Calculated properties

Q: What does r²SCAN+rVV10 give for tetragonal Ag2 Mg1 Sb1 Se4 (No. 82)?
A: The average Bader volume per Ag atom is 23.8 Å^3, the average Bader volume per Mg atom is 7.0 Å^3, the average Bader volume per Sb atom is 26.3 Å^3 and the average Bader volume per Se atom is 35.1 Å^3.

Q: What does r2SCAN give for YMg3Ni2 (C2/m)?
A: The average Bader volume per Y atom is 18.9 Å^3, the average Bader volume per Mg atom is 14.5 Å^3 and the average Bader volume per Ni atom is 29.0 Å^3.